First-principles data

K2SiB6As in R-3m by r²SCAN -> mass per unit volume 2.52 g/cc, formation energy with respect to competing phases 97 meV per atom, E_coh per atom 4.77 eV per atom
Ca10(CO3)(PO4)6 in P1 by r²SCAN -> mass per unit volume 3.16 g/cc, formation energy with respect to competing phases -10 meV per atom, E_coh per atom 5.92 eV per atom [experiment: Ca10(CO3)(PO4)6 (apatite): density = 3.16 g/cm³ (X-ray density, from lattice parameters)]
Sc2TiN3 in I4/mmm by r²SCAN -> mass per unit volume 4.67 g/cc, formation energy with respect to competing phases 22 meV per atom, E_coh per atom 6.60 eV per atom, DOS(EF) 0.23 per eV per atom
BaCe(CO3)2F in R-3m by r²SCAN+rVV10 -> mass per unit volume 4.97 g/cc, formation energy with respect to competing phases 0 meV per atom, E_coh per atom 6.38 eV per atom [experiment: density = 4.59 g/cm³ (huanghoite)]
amorphous In88Sn7Si5 oxide by r²SCAN+rVV10 (remark: a learned potential made the glass) -> mass density ρm 6.606 g/cc, Young's modulus (Y) 107.957 GPa, mean coordination of the cations 5.591, average nearest-neighbor bond length 2.136 Å, E_form -1.848 eV per atom
Zn5Te4Se in Imm2 by r²SCAN+rVV10 -> mass per unit volume 5.66 g/cc, formation energy with respect to competing phases 11 meV per atom, E_coh per atom 2.69 eV per atom
Sc2InGaN4 in Ima2 by HSE -> mass per unit volume 4.931 g/cc, mean nearest-neighbor separation 2.034 Å, length of lattice vector a 6.768 Å, lattice parameter b 6.788 Å, unit-cell parameter c 9.689 Å
inverse perovskite Tm3InN by r²SCAN+rVV10 -> mass per unit volume 10.28 g/cc, formation energy with respect to competing phases -90 meV per atom, DOS(EF) 0.36 per eV per atom
amorphous silicon strontium calcium oxide (Sr/(Si+Sr+Ca) = 0.33, Ca/(Si+Sr+Ca) = 0.08) by r²SCAN+rVV10 (remark: a learned potential made the glass) -> dens. 3.27 g/cc
amorphous Al46La36Hf18 oxide by r²SCAN+rVV10 (remark: a learned potential made the glass) -> dens. 5.62 g/cc
amorphous hafnium niobium oxide (Nb/(Hf+Nb) = 0.08) by r²SCAN+rVV10 (remark: a learned potential made the glass) -> dens. 9.10 g/cc
Ni2SeS in R3m by r²SCAN+rVV10 -> mass per unit volume 6.49 g/cc, formation energy with respect to competing phases 28 meV per atom, E_coh per atom 4.30 eV per atom, DOS(EF) 0.42 per eV per atom